Mn₆LaGe₆ (Immm) was studied in r2SCAN, where its convex hull distance ΔE_hull equals 102 meV atom⁻¹, its E_coh equals 3.83 eV/atom, its N(E_F) equals 0.35 per eV per atom, its γ_bare equals 10.7 mJ/(mol K²) and its density ρ equals 6.95 g/cm^3.
PtZnSn (F-43m) was studied in r2SCAN, where its convex hull distance ΔE_hull equals 8 meV atom⁻¹, its E_coh equals 3.96 eV/atom, its N(E_F) equals 0.36 per eV per atom, its γ_bare equals 2.58 mJ/(mol K²), its density ρ equals 10.75 g/cm^3 and its E_form (SOC) equals -0.474 eV/atom.
Within r2SCAN, Pd₃RhY₂Ge₄ (P-4m2) is found to have a convex hull distance ΔE_hull of 46 meV atom⁻¹, an E_coh of 4.97 eV/atom, a N(E_F) of 0.52 per eV per atom, a γ_bare of 12.3 mJ/(mol K²) and a density ρ of 8.21 g/cm^3.
Within r2SCAN, IrCo₂Si (F-43m) is found to have a convex hull distance ΔE_hull of 76 meV atom⁻¹, an E_coh of 5.60 eV/atom, a N(E_F) of 0.56 per eV per atom, a γ_bare of 5.28 mJ/(mol K²), a density ρ of 11.8 g/cm^3 and an E_form (SOC) of -0.281 eV/atom.
Sc5RhAg4 (P4/mmm) was studied in r2SCAN, where its convex hull distance ΔE_hull equals 11 meV atom⁻¹, its E_coh equals 4.12 eV/atom, its N(E_F) equals 0.68 per eV per atom, its γ_bare equals 16.1 mJ/(mol K²) and its density ρ equals 6.57 g/cm^3.
Within r2SCAN, Nb₃IrRb₂O₁₂ (R-3m) is found to have a convex hull distance ΔE_hull of 40 meV atom⁻¹, an E_coh of 5.65 eV/atom, a N(E_F) of 0.32 per eV per atom, a γ_bare of 13.5 mJ/(mol K²), a density ρ of 4.92 g/cm^3 and an E_form (SOC) of -2.218 eV/atom.
Within r2SCAN, Sc3NbCo8 (R3m) is found to have a convex hull distance ΔE_hull of 30 meV atom⁻¹, an E_coh of 4.89 eV/atom, a N(E_F) of 0.93 per eV per atom, a γ_bare of 26.4 mJ/(mol K²) and a density ρ of 7.22 g/cm^3.
Within r2SCAN, YCu6O8 (Fm-3m) is found to have a convex hull distance ΔE_hull of 57 meV atom⁻¹, an E_coh of 4.59 eV/atom, a N(E_F) of 0.09 per eV per atom, a γ_bare of 3.0 mJ/(mol K²) and a density ρ of 5.06 g/cm^3.
PtRh₂Ru (I4/mmm) was studied in r2SCAN, where its convex hull distance ΔE_hull equals 32 meV atom⁻¹, its E_coh equals 5.72 eV/atom, its N(E_F) equals 1.05 per eV per atom, its γ_bare equals 9.92 mJ/(mol K²), its density ρ equals 14.86 g/cm^3 and its E_form (SOC) equals -0.013 eV/atom.
Within r2SCAN, Zn₃Co₃Mn₂ (Pmmm) is found to have a convex hull distance ΔE_hull of 35 meV atom⁻¹, an E_coh of 3.23 eV/atom, a N(E_F) of 0.29 per eV per atom, a γ_bare of 5.44 mJ/(mol K²) and a density ρ of 8.07 g/cm^3.
Ba2BiO4 (I4/mmm) was studied in r2SCAN, where its convex hull distance ΔE_hull equals 8 meV atom⁻¹, its E_coh equals 4.76 eV/atom, its N(E_F) equals 0.11 per eV per atom, its γ_bare equals 1.75 mJ/(mol K²), its density ρ equals 7.08 g/cm^3 and its E_form (SOC) equals -2.157 eV/atom.
Co₁₇Hf₂ (R-3m) was studied in r2SCAN, where its convex hull distance ΔE_hull equals 39 meV atom⁻¹, its E_coh equals 4.97 eV/atom, its N(E_F) equals 0.70 per eV per atom, its γ_bare equals 31.3 mJ/(mol K²), its density ρ equals 9.94 g/cm^3 and its E_form (SOC) equals -0.068 eV/atom.
Sn₃Ca₅Sr₂N₂ (Cmmm) was studied in r2SCAN, where its convex hull distance ΔE_hull equals 6 meV atom⁻¹, its E_coh equals 3.69 eV/atom, its N(E_F) equals 0.10 per eV per atom, its γ_bare equals 2.9 mJ/(mol K²), its density ρ equals 4.11 g/cm^3 and its E_form (SOC) equals -0.907 eV/atom.
Al₃CoSc₃Ge₂ (P-62m) was studied in r2SCAN, where its convex hull distance ΔE_hull equals 0.0 meV atom⁻¹, its E_coh equals 4.69 eV/atom, its N(E_F) equals 0.29 per eV per atom, its γ_bare equals 6.21 mJ/(mol K²) and its density ρ equals 4.62 g/cm^3.
Al₃CuLa₃ (C2/m) was studied in r2SCAN, where its convex hull distance ΔE_hull equals 57 meV atom⁻¹, its E_coh equals 4.16 eV/atom, its N(E_F) equals 0.65 per eV per atom, its γ_bare equals 10.71 mJ/(mol K²) and its density ρ equals 5.38 g/cm^3.
Within r2SCAN, Sn₇Co₂Ca₃ (Cmmm) is found to have a convex hull distance ΔE_hull of 80 meV atom⁻¹, an E_coh of 3.54 eV/atom, a N(E_F) of 0.60 per eV per atom, a γ_bare of 16.8 mJ/(mol K²), a density ρ of 6.17 g/cm^3 and an E_form (SOC) of -0.332 eV/atom.